Simulation summary

crystal, symmetry, case, functional, remark, result
holmium mononitride, "Fm-3m, #225", -, r2SCAN meta-GGA, -, elastic constant (C11) 370 GPa; elastic constant (C12) 84.0 GPa; elastic constant (C44) 136 GPa
NaAlB14, Imma, -, r2SCAN meta-GGA, -, volume 7.8 Å³ per atom
V₄W₂MnFe, "Pmm2, #25", -, DFT (PBEsol), -, density 11.01 g/cm³; mean distance to the nearest neighbour 2.483 Å; lattice constant a 2.959 Å; lattice constant b 4.188 Å; lattice constant c 8.305 Å; mean distance from W to its 14 nearest neighbours 2.760 Å
Nd₃S₂Cl₅, "P2₁/c, #14", -, r2SCAN+rVV10 shifted to the HSE06 gap, -, refractive index at 589 nm (along b) 2.14; refractive index at 589 nm (perpendicular to the bc plane) 2.18; refractive index at 589 nm (along c) 2.22
BiAlAsO₆, "P-31c, #163", mobile electrons, r2SCAN + SOC, "The undoped crystal's own electrons and holes change the coefficient by 10 μV/K or more up to 10²¹ per cm³ at 300 K, up to 10²¹ at 600 K and up to 10²¹ at 900 K, and the second set's often at heavier doping and lower temperature too. Those values, of which some even have their sign reversed, hang on the overlap, and on giving electrons and holes the same relaxation time. r2SCAN can close a real gap. HSE06 gives these bands no gap", Seebeck coefficient at 600 K (doping 1e+18 per cm³) 6 μV/K; Seebeck coefficient at 600 K (doping 1e+19 per cm³) 6 μV/K; Seebeck coefficient at 600 K (doping 1e+20 per cm³) 5 μV/K; Seebeck coefficient at 600 K (doping 1e+21 per cm³) -7 μV/K
β-erbium disilicate, -, -, r2SCAN meta-GGA, -, nearest neighbours (Si–O) 1.62 Å; nearest neighbours (Er–O) 2.22 Å
Ba5Sr4, I4/mmm, -, r2SCAN meta-GGA, -, nearest neighbours (Sr–Sr) 4.23 Å; nearest neighbours (Ba–Ba) 4.25 Å
Si₂Se₃S, "Cm, #8", Hᵢ, DD-RSH-CAM, -, transition level above valence band (+1/-1) 2.30 eV; transition level below conduction band (+1/-1) 1.36 eV
YMg₃Ni₇Rh, "R3m, #160", -, r2SCAN meta-GGA, -, states at the Fermi level 0.88 per eV per atom
zinc blende boron phosphide, -, -3% biaxial strain in the (110) plane, DFT (PBEsol), -, "energy relative to the unstrained cell 31.14 meV/atom; mean in-plane stress, positive in tension -14.51 GPa"
monolayer PtTeS stacked on monolayer GaGeTe, -, -, r2SCAN+rVV10, "unreliable, as it has next to no gap", binding energy 14.5 meV/Å²; spacing 3.49 Å; interface dipole 0.558 eV
SrTeSe₂, "Pm, #6", -, r2SCAN and r2SCAN+rVV10, signs depend on the cell's orientation, Pockels coefficient (r33) 63.7 pm/V; Pockels coefficient (r23) 40.0 pm/V; Pockels coefficient (r42) 28.0 pm/V; Pockels coefficient (r53) -16.8 pm/V; Pockels coefficient (r11) 6.47 pm/V; Pockels coefficient (r13) -5.79 pm/V
Rb₂HgI₄, "P2₁/m, #11", -, r2SCAN+rVV10, -, energy above hull 4 meV/atom; cohesive energy 2.31 eV/atom; density 4.69 g/cm³; formation energy with spin-orbit coupling -1.129 eV/atom
CaYPtSi₃, "Imm2, #44", -, r2SCAN meta-GGA, -, absorption of a small sphere in water (400 to 700 nm) 15 μm²/μm³; absorption of a small sphere in water (700 to 1350 nm) 7.2 μm²/μm³
Cs₂AgNbS₄, "Fddd, #70", mobile electrons, HSE06 + SOC, -, Seebeck coefficient at 600 K (doping 1e+18 per cm³) -747 μV/K; Seebeck coefficient at 600 K (doping 1e+19 per cm³) -549 μV/K; Seebeck coefficient at 600 K (doping 1e+20 per cm³) -351 μV/K; Seebeck coefficient at 600 K (doping 1e+21 per cm³) -157 μV/K
HfTi2Ni3PdAs4, Pm, at 300 K, r2SCAN meta-GGA, -, frequency below which heat is carried in 100 nm grains (50%) 59 cm-1; frequency below which heat is carried in 100 nm grains (90%) 113 cm-1